{"compound": "V₅Sn", "space_group": "#65", "method": "HSE06", "softest optical mode frequency at q = 0 (negative if unstable) [cm^-1]": 122.1}
{"compound": "Ga₀.₆₂₅In₀.₃₇₅As/In₀.₆₂₅Al₀.₂₅Ga₀.₁₂₅P heterojunction (substrate: In₀.₂₅Ga₀.₇₅As(001))", "method": "HSE06+SOC", "conduction band offset ΔEc (positive if lower in Ga0.625In0.375As) [eV]": 0.601, "valence band offset ΔEv (positive if lower in In₀.₆₂₅Al₀.₂₅Ga₀.₁₂₅P) [eV]": 0.630, "calculated Eg(In₀.₃₇₅Ga₀.₆₂₅As) [eV]": 0.770, "calculated Eg(In₀.₆₂₅Al₀.₂₅Ga₀.₁₂₅P) [eV]": 2.00}
{"compound": "Si₄₂.₈₆N₅₇.₁₄ glass (at.%)", "system": "Zr on the Si site, site-to-site average", "method": "r²SCAN", "remark": "the same calculation in HSE06 failed its lab check in oxides; a learned potential made the glass", "(1+/0) defect level above the top of the valence band [eV]": -0.15, "(0/1-) defect level above the top of the valence band [eV]": 2.59}
{"compound": "P-3m1 PtSe2(0001) on Pm-3m RuAl(111)", "method": "r2SCAN+rVV10", "ideal work of separation (W_sep) [J/m^2]": 1.92, "shortest nearest-neighbor distance across the interface [Å]": 2.29, "interfacial contact potential [eV]": 0.24}
{"compound": "CsSbH₂Cl₈", "space_group": "#2", "system": "missing H atom", "method": "r2SCAN+rVV10 with HSE06 band edges", "luminescence band width at room temperature for capture of a hole by the defect with charge -1 [eV]": 0.39}
{"compound": "Ba₂BiSbO₆ (112̄0) (R3̄)/CuAlTe₂ (110) (I4̄2d) junction", "method": "r2SCAN+rVV10 with HSE06 band edges", "valence band offset ΔEv (positive if lower in CuAlTe₂) [eV]": -0.59}
{"compound": "ordered In₀.₂Al₀.₈N", "space_group": "#82", "method": "LDA", "remark": "doubtful", "harmonic mean of the directional hole effective masses [m_0]": 0.625}
{"compound": "amorphous Si83Zr17 oxynitride with 16% N", "method": "r2SCAN+rVV10", "remark": "a learned potential made the glass", "density [g cm⁻³]": 2.85}
{"compound": "Cd₅S₂Se₂Te (010)", "space_group": "#8", "system": "4.3 Å slab", "method": "PBEsol", "surface ionization potential [eV]": 5.74}
{"compound": "Sr3PdZn", "space_group": "P21/m", "method": "r²SCAN", "colour parameter L*": 79, "redness (a*)": -1, "color parameter b*": 6, "C*ab": 6}
{"compound": "Ca2PbBr6", "system": "sheet", "method": "HSEsol", "ionization potential [eV]": 7.74}
{"compound": "BiGaCl₄", "space_group": "#15", "method": "r2SCAN+rVV10 shifted to the HSE06 gap", "refractive index extrapolated to infinite wavelength": 2.07, "high-frequency dielectric constant": 4.27, "refractive index at 589 nm": 2.16, "zero-frequency electronic birefringence Δn(0)": 0.120, "optical birefringence at 589 nm": 0.151, "Vd": 14}